According to r2SCAN, LuNiO$_3$ (space group Cmc2$_1$, orthorhombic) has a cell volume of 688.8 Å³, a number of formula units Z of 12 and a volume per atom of 11.48 Å³.
At the r2SCAN level, Ca2GaSi (space group Amm2) shows a cell volume of 199.8 Å³ and a number of atoms in the cell of 8.
At the SevenNet-0 (machine-learned potential) level, KYZn6P5 (space group I4mm) shows a cell volume of 519.6 Å³ and a number of formula units Z of 2.
According to r2SCAN, TiOs$_2$Sn (space group Fm$\bar{3}$m, cubic) has a cell volume (16 atoms) of 248.7 Å³ and a volume per atom of 15.55 Å³.
According to HSE06, BaMgO$_2$ (space group P4/mmm, tetragonal) has a cell volume of 66.18 Å³, a number of formula units Z of 1 and a volume per atom of 16.55 Å³.
At the HSE06 level, Y2Se3 (space group P-3m1) shows a cell volume of 134.1 Å³, a number of formula units Z of 1 and a volume per atom of 26.81 Å³.
At the PBEsol level, Ti$_3$NbAl$_8$ (space group Cm, monoclinic) shows a cell volume of 375.3 Å³ and a number of atoms in the cell of 24.
At the rVV10 level, HfZrTiTe$_3$S$_3$ (space group P1, triclinic) shows a cell volume (9 atoms) of 240.5 Å³.
At the PBEsol level, Ba4GeBr4 (space group C2/m) shows a cell volume (18 atoms) of 756.9 Å³.
At the PBEsol level, ordered Cd$_{0.5}$Zn$_{0.5}$S (space group R3m, rhombohedral) shows a cell volume (hexagonal axes) of 524.6 Å³ and a number of atoms in the cell of 24.
According to PBEsol, CoCu (space group Pm$\bar{3}$m, cubic) has a cell volume of 21.71 Å³ and a number of atoms in the cell of 2.
At the r2SCAN level, GaN (space group R$\bar{3}$m, rhombohedral) shows a cell volume (hexagonal axes) of 143.3 Å³ and a number of atoms in the cell of 12.